DFT results

Y2FeIr4Si3 (space group P-4m2, tetragonal) by r2SCAN meta-GGA -> volume of the unit cell (Z = 1) 166.0 Å³
SnNi3 (space group I4/mmm, tetragonal) by DFT (PBEsol) -> volume of the unit cell 199.4 Å³, number of atoms in the cell 16